First-principles data

DFT (LDA) run on NbPt2 in Immm finished: unit cell volume = 92.55 Å³, number of formula units Z = 2
HISS+SOC run on TiHf3CN3 in Amm2 finished: unit cell volume (16 atoms) = 179.2 Å³
PET-OMat-S (machine-learned potential) run on Co2NiAl2 in R3m finished: unit cell volume (hexagonal axes, 15 atoms) = 176.5 Å³
PET-OMat-S (machine-learned potential) run on Rh2Pd in P-3m1 finished: unit cell volume (3 atoms) = 43.34 Å³